Simulation summary

monoclinic LaCa₃O₄ (#12)
functional: r²SCAN
volume: 15 Å3/atom

La8Ni2C (C2/m)
functional: r²SCAN
elastic tensor component C44: 12.1 GPa
elastic tensor component C55: 17.3 GPa
elastic tensor component C66: 12.4 GPa
elastic tensor component C15: -8.0 GPa
elastic tensor component C25: -4.9 GPa
elastic tensor component C35: -1.0 GPa

amorphous AlHfON (21.4 at.% Al, 17.5 at.% Hf, 48.8 at.% O and 12.2 at.% N)
functional: r²SCAN
remark: a learned potential made the glass
static dielectric constant: 14.366

Hf3FeAl3Si2 (P-62m)
functional: r²SCAN
principal component of the electric field gradient at the aluminum site: -2.23 ×10²¹ V/m²
EFG asymmetry parameter η at the Al site: 0.15
unsigned quadrupole coupling constant (QCC) of Al: 7.92 MHz
frequency of the uppermost Al NQR line: 2.37 MHz
principal component of the electric field gradient at the silicon site: -1.72 ×10²¹ V/m²
EFG asymmetry parameter η at the Si site: 0.00

tetragonal ordered Ba₀.₀₅Ca₀.₉₅ (#123)
functional: r²SCAN
intraband plasma frequency: 2.76 eV
Fermi-surface rms average of vF: 3.11 ×10⁵ m/s
ρ0 × λ: 22.0 ×10⁻¹⁶ Ω m²
plasma frequency along the direction where it is lowest: 2.22 eV
maximum plasma frequency: 3.00 eV
resistivity–mean free path product along the best axis: 19.2 ×10⁻¹⁶ Ω m²

triclinic C₃₅H₂₄N₂O₁₄Rh₂ (#2)
functional: r²SCAN+rVV10 shifted to the HSE06 gap
589 nm refractive index along an indicatrix axis inclined at 44° to b: 1.73
refractive index (589 nm, 38° from c): 1.79
real part of the refractive index at 589 nm with the electric field 6° off the a axis: 2.12

trigonal NpCr₂Ba₃O₉ (#164)
functional: r²SCAN+U
energy above the convex hull: 0.0 meV per atom
density ρ: 7.30 g cm⁻³

hexagonal AlGa₂N₂Sb (#186)
functional: HSE
computed energy gap: 0.0 eV

KAsSeO6 (P312)
functional: r²SCAN
energy above the convex hull: 29 meV per atom
cohesive energy (E_coh): 3.77 eV atom⁻¹
density ρ: 3.93 g cm⁻³

m-ZrO₂, Se atom occupying an O lattice site, 4e site at (0.43, 0.17, 0.66), most favorable growth conditions for the defect
functional: r²SCAN with HSE06 band edges
remark: further charges may be stable
formation energy in the +4 charge state with the Fermi level at the valence band maximum: -4.75 eV
formation energy in the +3 charge state with the Fermi level at the valence band maximum: -2.87 eV
formation energy in the +2 charge state with the Fermi level at the valence band maximum: -1.47 eV
formation energy in the +1 charge state with the Fermi level at the valence band maximum: 1.05 eV
formation energy in the 0 charge state with the Fermi level at the valence band maximum: 3.06 eV
formation energy in the -1 charge state with the Fermi level at the valence band maximum: 8.42 eV

Rh2O3(II)-type Ga₂O₃, (100) in-plane biaxial strain of +2%
functional: r²SCAN
frequency of the lowest Γ-point optical mode (negative values denote imaginary frequencies): 129.6 1/cm
mean electronic dielectric constant ε∞: 4.275
long-wavelength refractive index n∞ averaged over polarisation directions: 2.067
measured: unstrained Ga2O3 (C2/m): electronic permittivity 3.61, refractive index 1.93

tetragonal WSc₂O₆ (#136), Cl atom occupying an O lattice site, 4f (0.29, 0.29, 0), growth limit minimizing the defect's ΔHf
functional: r²SCAN with HSE06 band edges
remark: further charges may be stable
formation energy in the 0 charge state with the Fermi level at the valence band maximum: 2.39 eV